CoNi$_3$Be$_4$ [R3, #146] | r²SCAN+DMFT at 600 K with a fixed double counting | DMFT magnetic-ion character of the band-edge states (lesser of the two edge values, 0 if there is no gap or a broad band defines it): 0.00 % | electronic heat capacity coefficient by DMFT: 9.6 mJ/(mol K²)
η-carbide Mo$_3$Mn$_3$C, double counting: fixed, bands: pbesol, kelvin: 600 | PBEsol+DMFT at 600 K with a fixed double counting | DMFT magnetic-ion character of the band-edge states (lesser of the two edge values, 0 if there is no gap or a broad band defines it): 0.00 % | electronic heat capacity coefficient by DMFT: 37.1 mJ/(mol K²)
Zr$_2$TaC$_2$ [C2/c, #15] | r²SCAN+DMFT at 600 K with a fixed double counting | DMFT magnetic-ion character of the band-edge states (lesser of the two edge values, 0 if there is no gap or a broad band defines it): 0.00 % | electronic heat capacity coefficient by DMFT: 4.05 mJ/(mol K²)
ScTi$_2$N [Cmmm, #65] | r²SCAN+DMFT at 600 K with a fixed double counting | DMFT magnetic-ion character of the band-edge states (lesser of the two edge values, 0 if there is no gap or a broad band defines it): 0.00 % | electronic heat capacity coefficient by DMFT: 9.2 mJ/(mol K²)
Ti$_5$Tc$_4$Cu [P4/mmm, #123] | PBEsol+DMFT at 600 K with a fixed double counting | DMFT magnetic-ion character of the band-edge states (lesser of the two edge values, 0 if there is no gap or a broad band defines it): 0.00 % | electronic heat capacity coefficient by DMFT: 21.4 mJ/(mol K²)
Ti$_4$NbIn$_3$ [I4/mmm, #139] | PBEsol+DMFT at 600 K with a fixed double counting | DMFT magnetic-ion character of the band-edge states (lesser of the two edge values, 0 if there is no gap or a broad band defines it): 0.00 % | electronic heat capacity coefficient by DMFT: 12.88 mJ/(mol K²)
NiGa [P6/mmm], double counting: fixed, bands: r2scan, kelvin: 600 | r²SCAN+DMFT at 600 K with a fixed double counting | DMFT magnetic-ion character of the band-edge states (lesser of the two edge values, 0 if there is no gap or a broad band defines it): 0.00 % | electronic heat capacity coefficient by DMFT: 2.2 mJ/(mol K²)
Fe$_6$Ga$_2$B [Fm-3m, #225], double counting: fixed, bands: pbesol, kelvin: 600 | PBEsol+DMFT at 600 K with a fixed double counting | DMFT magnetic-ion character of the band-edge states (lesser of the two edge values, 0 if there is no gap or a broad band defines it): 0.00 % | electronic heat capacity coefficient by DMFT: 236.7 mJ/(mol K²)